Computed values

formula  symmetry  method  mean distance from Cd to its 4 nearest neighbours [Å]
Cd3ZnMg2Se6  No. 1  DFT-PBEsol  2.631